HSE06 with r2SCAN's spin-orbit shift run on bilayer with CaFI on top of WSTe finished: calculated band gap of WSTe = 1.65 eV, calculated band gap of CaFI = 5.25 eV